DFT results

When CsKOs4O12 (I-4m2) is calculated with r2SCAN, the volume of the conventional unit cell is 516.5 Å³, the number of formula units Z is 2 and the volume per atom is 14.35 Å³.
We ran r2SCAN on wurtz-stannite Cu$_{2}$HgSiS$_{4}$ and found that its unit cell volume is 306.9 Å³, its number of atoms in the cell is 16 and its volume per atom is 19.18 Å³.
We ran PET-OMat-S (machine-learned potential) on Sc3RhCo2Ge3 (Amm2) and found that its unit cell volume is 284.1 Å³ and its number of atoms in the cell is 18.
When α-cristobalite germanium dioxide (No. 92) is calculated with r2SCAN, the volume of the unit cell is 176.3 Å³ and the number of formula units Z is 4.
When HfTa$_{2}$Pt$_{2}$S$_{10}$ (No. 12) is calculated with r²SCAN+D3(BJ), the unit cell volume is 600.9 Å³, the number of atoms in the cell is 30 and the volume per atom is 20.03 Å³.
When RbSc(SeO$_{4}$)$_{2}$ (No. 147) is calculated with r2SCAN, the unit cell volume is 197.9 Å³ and the number of atoms in the cell is 12.
When Ba$_{2}$Ir$_{9}$Al$_{9}$ (No. 129) is calculated with r²SCAN+rVV10, the volume of the conventional unit cell is 701.2 Å³ and the number of atoms in the cell is 40.
We ran LDA on ZrTe$_{3}$ (zirconium tritelluride) (No. 11) and found that its unit cell volume (Z = 2) is 222.6 Å³.
When ZrTi2Se6 (P-3m1) is calculated with r²SCAN+D3(BJ), the unit-cell volume is 207.3 Å³ and the number of atoms in the cell is 9.
When CrCo$_{8}$ (No. 139) is calculated with PBEsol (remark: doubtful), the volume of the unit cell is 185.8 Å³, the number of formula units Z is 2 and the volume per atom is 10.32 Å³.
We ran r²SCAN+rVV10 on CuZnO2 (P4mm) and found that its conventional cell volume is 45.64 Å³ and its number of atoms in the cell is 4.
We ran r2SCAN on Sc$_{2}$NbO$_{5}$ (No. 58) and found that its cell volume V is 416.6 Å³ and its number of formula units Z is 4.
We ran MACE-MPA-0 (machine-learned potential) on Mo$_{3}$HfCN$_{3}$ (No. 99) and found that its unit cell volume is 87.93 Å³ and its number of atoms in the cell is 8.
When GaAl$_{4}$As$_{5}$ (No. 8) is calculated with r2SCAN, the volume of the unit cell is 457.0 Å³ and the number of atoms in the cell is 20.
When InGa5P3Sb3 (P3m1) is calculated with PBEsol, the unit cell volume (Z = 1) is 300.7 Å³.
When CsBiSe$_{2}$ (No. 166) is calculated with r²SCAN+rVV10, the volume of the unit cell (hexagonal axes) is 402.4 Å³, the number of atoms in the cell is 12 and the volume per atom is 33.53 Å³.
When YMoSe$_{3}$ (No. 2) is calculated with r²SCAN+rVV10, the cell volume V is 447.2 Å³ and the number of formula units Z is 4.
When YIn$_{3}$Al$_{4}$O$_{12}$ (No. 146) is calculated with PBEsol, the volume of the conventional unit cell (hexagonal axes) is 645.4 Å³, the number of formula units Z is 3 and the volume per atom is 10.76 Å³.
We ran vdW-DF-cx on NbSiC2 (R3m) and found that its volume of the unit cell (hexagonal axes, Z = 3) is 148.3 Å³.
We ran r2SCAN on Rb2CsIrO6 (Fm-3m) and found that its volume of the unit cell is 819.0 Å³ and its number of formula units Z is 4.
We ran r2SCAN on VMo$_{2}$Re (No. 71) and found that its unit cell volume is 117.9 Å³ and its number of formula units Z is 2.
When Zn$_{3}$BeO$_{4}$ (No. 121) is calculated with r2SCAN, the volume of the unit cell (Z = 2) is 165.0 Å³.
We ran PET-OMat-S (machine-learned potential) on NiPt (No. 166) and found that its conventional cell volume (hexagonal axes, 6 atoms) is 80.77 Å³ and its volume per atom is 13.46 Å³.
When NbSeBr$_{3}$ (No. 13) is calculated with r²SCAN+rVV10, the volume of the conventional unit cell is 566.0 Å³ and the number of formula units Z is 4.